Simulation summary

Crystal; Symmetry; Theory; Result
NbHfO4; P-1; SCAN; formation enthalpy -3.2 eV atom⁻¹
Pt2Sb; C2/m; DFT (r2SCAN); "unscreened Drude plasma energy 5.52 eV; lowest principal unscreened plasma frequency 3.94 eV; −ε1/ε2 at 633 nm 0.34; fraction of incident sunlight absorbed by an opaque specimen 34 %; light transmittance τv of a 10 nm layer 22 %; width of the hyperbolic frequency range 0.00 eV"
Ga9Ni2Ca3; Immm; DFT (r2SCAN); "real part of the relative permittivity at 633 nm -3.3; Im(ε) at 633 nm 22"
trigonal Ho2O2Se(01-11) covered by rutile IrO2(100); -; r2SCAN+rVV10; "shortest interfacial contact distance 1.94 Å; interface dipole (ID) 1.26 eV"
InNaS2; P-3m1; DFT (LDA); hole effective mass (harmonic mean over directions) 0.678 m₀
C15H10ClFO2S; P-1; r2SCAN + spin-orbit coupling; "energy separation of the spin-split valence bands 0.00 meV; valence-band spin-splitting constant 0.00 eV Å; spin-orbit-induced spin splitting in the conduction band 0.00 meV; CB spin-splitting coefficient α 0.00 eV Å"
PBiO5; C2/c; hybrid DFT (HSE06); computed smallest direct gap 2.500 eV
PtBaSi2; R-3m; DFT (r2SCAN); computed energy band gap 0.0 eV
La2Pd4AgGa3; P-4m2; DFT (r2SCAN); volume per atom 20 Å³/atom
post-perovskite magnesium metagermanate; Cmcm; DFT (r2SCAN); wavenumber of the highest-lying longitudinal polar phonon 783 cm^-1
GaNb2Zr; Cmcm; DFT (r2SCAN); "CIELAB lightness L* 80; CIE a* -1; yellowness (b*) 7; C* 7"
RhCe2Si3; P6/mmm; DFT (r2SCAN); "magnetisation μ0M 0.12 T; spin polarization at EF 56 %"